According to r2SCAN, the (101) surface of Nb2RuPdSn2 in I-42d (ending in half a plane of NbSn over Pd) has a WF of 4.25 eV. According to r2SCAN, Ir$_2$Ti(11$\bar{2}$) in C2/m has a WF of 4.85 eV.